Calculated properties

## CoAl5(BO3)6 (space group P321)
DFT (r2SCAN) results
net moment per formula unit: 0.00 μB

## Co4U2O9 (space group P3c1)
r²SCAN+U results
net moment per formula unit: 0.00 μB

## Ag2FeNiO4 (space group C2/c)
PBE+U results
remark: another spin order may be lower
net moment per formula unit: 3.42 μB

## YNi2Pt3 (space group Cmmm)
DFT-PBE results
net moment per formula unit: 0.00 μB

## Fe4AsPO11 (space group P1)
hybrid DFT (HSE06) results
remark: not the ground state
net moment per formula unit: 20.00 μB

## FeCoNi6 (space group Cmcm)
DFT-PBEsol results
remark: another spin order may be lower
net moment per formula unit: 8.31 μB

## sodium beryllium borate fluoride (space group R32)
hybrid DFT (HSE06) results
net moment per formula unit: 0.00 μB

## BeTa2O6 (space group P321)
DFT (r2SCAN) results
net moment per formula unit: 0.00 μB

## LuCu2InO4 (space group P-3m1)
DFT-PBEsol results
net moment per formula unit: 0.00 μB

## Ta3Ru8Al5 (space group Pm-3m)
DFT (r2SCAN) results
net moment per formula unit: 0.00 μB

## Li2GaAlTe4 (space group I-4)
DFT (r2SCAN) results
net moment per formula unit: 0.00 μB

## PbCaRu2O6 (space group I-42m)
DFT-PBE results
remark: another spin order may be lower
net moment per formula unit: 3.35 μB

## Ti2CoGa3 (space group P4/mmm)
r²SCAN+rVV10 results
remark: another spin order may be lower
net moment per formula unit: 0.70 μB

## MgNiMnF6 (space group P-31c)
r²SCAN+U results
net moment per formula unit: 3.00 μB

## CdSnN2 (space group Pna21)
hybrid DFT (HSE06) results
net moment per formula unit: 0.00 μB

## Co6Ni3Cu (space group Amm2)
hybrid DFT (HSE06) results
remark: another spin order may be lower
net moment per formula unit: 14.27 μB

## CoCu2 (space group Fm-3m)
DFT (r2SCAN) results
remark: another spin order may be lower
net moment per formula unit: 2.07 μB

## GaTaO3 (space group Pm-3m)
hybrid DFT (HSE06) results
net moment per formula unit: 0.00 μB

## Mo3Ga2N (space group P4_132)
DFT (r2SCAN) results
net moment per formula unit: 0.00 μB

## TiCr3O6 (space group R3)
DFT (r2SCAN) results
remark: doubtful; another spin order may be lower
net moment per formula unit: 2.01 μB

## rubidium trichloromanganate (space group P4/mbm)
DFT (r2SCAN) results
remark: not the ground state
net moment per formula unit: 5.0 μB

## MnSb2Se4 (space group R-3m)
r²SCAN+rVV10 results
net moment per formula unit: 0.00 μB

## Ag8CdIn7Te8S7At (space group P1)
HSEsol results
net moment per formula unit: 0.00 μB

## Ca2CuO3 (space group Immm)
SCAN results
remark: in its own antiferromagnetic order
net moment per formula unit: 0.00 μB